First-principles data

[r2SCAN meta-GGA] PtAg2Au5 (Pbam): mean Bader basin volume (Pt) = 18.0 Å³, mean Bader basin volume (Ag) = 14.8 Å³, mean Bader basin volume (Au) = 17.8 Å³
[HSE06 hybrid DFT] barium chromate (BaCrO4) (I4_1/amd), (100) surface plane, 3.9-Å-thick slab: calculated band gap = 4.51 eV; vs expt.: bulk BaCrO4 (Pnma): band gap 2.63 eV